[r²SCAN] Hf₂Ru₄SnSi (P4/mmm): conventional cell volume (8 atoms) = 123.8 Å³, volume per atom = 15.47 Å³
[r²SCAN] Na₃Zn₂SbO₆ (C2/m): unit cell volume = 265.9 Å³, number of atoms in the cell = 24